Calculated properties

Rh₃RuY₂Si₄ (No. 115) | r²SCAN | energy above the ground-state hull 2 meV per atom | E_coh per atom 6.10 eV per atom | N(E_F) 0.37 per eV per atom | bare electronic specific heat coefficient γ 8.7 mJ/(mol K²) | mass density 7.11 g/cm³
Fe4Pd15Cu (P4/mmm) | r²SCAN | energy above the ground-state hull 18 meV per atom | E_coh per atom 4.34 eV per atom | N(E_F) 0.63 per eV per atom | bare electronic specific heat coefficient γ 29.6 mJ/(mol K²) | mass density 10.91 g/cm³
Al₂Pt₅Sr (No. 71) | r²SCAN | energy above the ground-state hull 59 meV per atom | E_coh per atom 5.59 eV per atom | N(E_F) 0.29 per eV per atom | bare electronic specific heat coefficient γ 5.44 mJ/(mol K²) | mass density 13.14 g/cm³ | spin-orbit-corrected formation energy per atom -0.875 eV per atom
IrZrSr₂O₆ (No. 225) | r²SCAN | energy above the ground-state hull 10 meV per atom | E_coh per atom 6.06 eV per atom | N(E_F) 0.30 per eV per atom | bare electronic specific heat coefficient γ 7.1 mJ/(mol K²) | mass density 7.00 g/cm³ | spin-orbit-corrected formation energy per atom -2.731 eV per atom